- Ta2RuAu in P4/mmm: r2SCAN calculated density 16.85 g cm⁻³, energy relative to competing phases 96 meV/atom, crystal binding energy relative to isolated atoms 6.60 eV/atom, total DOS at the Fermi energy 0.59 per eV per atom
- non-crystalline Fe0.6P0.24Nb0.1Si0.06: r2SCAN (remark: a learned potential made the glass) mass density (ρ) 6.934 g cm⁻³, average coordination number 11.7, mean bond length 2.591 Å, ΔE_f -0.228 eV/atom
- Al35RuN36 in P3m1: r2SCAN calculated density 3.41 g cm⁻³, crystal binding energy relative to isolated atoms 5.76 eV/atom
- non-crystalline Fe0.67B0.19Nb0.07Ti0.07: r2SCAN (remark: a learned potential made the glass) mass density (ρ) 7.238 g cm⁻³, ΔE_f -0.007 eV/atom
- LaMg2Si2 in P4/mmm: r2SCAN calculated density 3.73 g cm⁻³, energy relative to competing phases -26 meV/atom, crystal binding energy relative to isolated atoms 3.86 eV/atom, total DOS at the Fermi energy 0.30 per eV per atom
- Ta2CH in P3m1: r2SCAN calculated density 14.29 g cm⁻³, energy relative to competing phases -8 meV/atom, crystal binding energy relative to isolated atoms 7.00 eV/atom, total DOS at the Fermi energy 0.25 per eV per atom